K2RuCl4F2 [C2/m]; r2SCAN; magnetization M 0.00 μB/atom